Task: estimate the vdW-DF2 result for an AuSnSbTe3(010) slab [P2_1/m] (4.3 Å thick) (remark: doubtful: it includes the strain energy of another functional's geometry).
Answer: surface energy 0.12 J/m2

Task: estimate the r²SCAN+U result for a Mg2NiTa2O8(001) slab [C2/c] (O termination above 2 O).
Answer: surface energy 1.35 J/m2

Q: What does r²SCAN give for a Mg5CdS6(10-1) slab [C2/m] (Mg5CdS6 termination above Mg5CdS6)?
A: The surface energy is 0.47 J/m2.

Task: estimate the r²SCAN result for a MnAg5In2(201) slab [Pmm2].
Answer: surface energy 0.85 J/m2

Task: estimate the r²SCAN result for a Cu2MnSiSe4(010) slab [Pmn2_1] (2 Se termination above 2 Cu).
Answer: surface energy 0.20 J/m2

Task: estimate the LDA result for a NbIr2(001) slab [I4_1/amd] (12.0 Å thick) (remark: doubtful: it includes the strain energy of another functional's geometry).
Answer: surface energy 3.32 J/m2

Task: estimate the r²SCAN result for a scheelite-type KReO4(114) slab.
Answer: surface energy 0.24 J/m2

Task: estimate the r²SCAN result for a ScAgSn(100) slab [F-43m].
Answer: surface energy 1.17 J/m2

Q: What does r²SCAN give for a Nd2NiPtO6(10-1) slab [P2_1/c]?
A: The surface energy is 1.69 J/m2.

Q: What does r²SCAN give for a Cs2Bi4Se7(001) slab [P2_1/m]?
A: The surface energy is 0.22 J/m2.

Task: estimate the r²SCAN result for an orthorhombic In2Mo3O12(100) slab (O termination above O and MoO).
Answer: surface energy 0.38 J/m2

Task: estimate the r²SCAN result for a NiAs-type TiSe(10-10) slab [P6_3/mmc] (Se termination above 2 Ti).
Answer: surface energy 0.86 J/m2

Task: estimate the r²SCAN+rVV10 result for a Cs2HgO2(001) slab [I4/mmm] (Cs termination above O).
Answer: surface energy 0.30 J/m2

Q: What does r²SCAN give for a BaAu(010) slab [Cmcm]?
A: The surface energy is 0.38 J/m2.

Task: estimate the HSE06 result for a MgPbSSe(11-20) slab [P-6m2] (4.0 Å thick).
Answer: surface energy 0.14 J/m2

Q: What does r²SCAN give for the (110) surface of MgO [Fm-3m] (ending in MgO over MgO)?
A: The surface energy is 2.48 J/m2.
As measured, MgO (Fm-3m) has a mean surface energy of 1.04 J/m² (powder, heat of solution).

Task: estimate the r²SCAN result for a Nb5Ge3C(11-21) slab [P6_3/mcm].
Answer: surface energy 2.22 J/m2

Task: estimate the r²SCAN result for a MgHgSi2P4(101) slab [I-4] (remark: may be polar).
Answer: surface energy 0.96 J/m2

Task: estimate the r²SCAN result for the (101) surface of MoN [Pnma] (ending in N over 2 Mo).
Answer: surface energy 2.32 J/m2

Q: What does SevenNet-l3i5 (machine-learned potential) give for a TaW5Mo6(001) slab [Immm] (13.4 Å thick)?
A: The surface energy is 3.00 J/m2.

Q: What does r²SCAN give for the (100) surface of Ti3GaN [P4/mbm] (8.5 Å film)?
A: The surface energy is 2.25 J/m2.

Q: What does r²SCAN give for a γ-TaON(100) slab (N termination above Ta)?
A: The surface energy is 1.15 J/m2.

Task: estimate the r²SCAN result for a Ca2InPN4(10-1) slab [P2_1].
Answer: surface energy 0.83 J/m2

Task: estimate the r²SCAN result for a KF(11-28) slab [P6_3/mmc].
Answer: surface energy 0.36 J/m2

Task: estimate the r²SCAN+rVV10 result for a CaGeSe2(111) slab [Pm].
Answer: surface energy 0.53 J/m2

Q: What does GGA-PBEsol give for a CoO(10-10) slab [P6_3mc] (14.9 Å thick) (remark: not the ground state; doubtful: the result may have an error that comes from the set-up or the analysis)?
A: The surface energy is 0.15 J/m2.

Task: estimate the r²SCAN+rVV10 result for an ordered AlSb0.5As0.5(110) slab [I-42d] (Al termination above SbAs).
Answer: surface energy 0.85 J/m2

Q: What does r²SCAN give for a Sc3HfN(01-14) slab [P3m1]?
A: The surface energy is 1.51 J/m2.

Q: What does r²SCAN give for the (100) surface of KPrF4 [Pnma] (ending in half a plane of F over 2 F and F)?
A: The surface energy is 0.61 J/m2.

Q: What does r²SCAN give for the (100) surface of Au8Al [C2/m] (8.8 Å film)?
A: The surface energy is 1.07 J/m2.

Task: estimate the r²SCAN result for a wolframite-type ScNbO4(11-1) slab.
Answer: surface energy 1.06 J/m2

Task: estimate the r²SCAN result for a Hf2Ti5(11-20) slab [R-3m].
Answer: surface energy 1.97 J/m2